Task: estimate the PBE result for Sm2Co12P7 (P-6).
Answer: unit cell volume 256.0 Å³ and number of formula units Z 1

Q: What does PBE give for CuRhO2 (R-3m)?
A: The cell volume V (hexagonal axes, Z = 3) is 126.3 Å³.